Simulation summary

Q: What does r²SCAN give for CS2Sc6 (P21/c)?
A: The worst-axis resistivity scaling figure of merit ρ0 × λ is 39.0 ×10⁻¹⁶ Ω m² and the charge-current spin polarization Pj is 13 %.

Q: What does r²SCAN give for CaLa2O6Pt (P21/c)?
A: The electron effective mass me* along the b direction is 1.9 mₑ, the electron effective mass at 4° from the normal to the bc plane is 2.7 mₑ and the electron mass 4° off the c-axis is 2.9 mₑ.

Task: estimate the r²SCAN result for Si2TaZr2 (P4/mbm).
Answer: second-order elastic constant C11 338 GPa, second-order elastic constant C12 85.2 GPa, second-order elastic constant C13 102 GPa, second-order elastic constant C33 243 GPa, second-order elastic constant C44 134 GPa and second-order elastic constant C66 113 GPa

Q: What does r2SCAN+rVV10 give for La4BiTeSe2 (P2/m)?
A: The Drude plasma energy ħΩ_p is 2.90 eV, the rms electron group velocity at EF is 4.75 ×10⁵ m/s, the product of electrical resistivity ρ and carrier mean free path λ is 29.0 ×10⁻¹⁶ Ω m², the minimum plasma frequency is 2.61 eV, the ωp,max is 3.13 eV and the ρλ along the most favorable axis is 25.2 ×10⁻¹⁶ Ω m².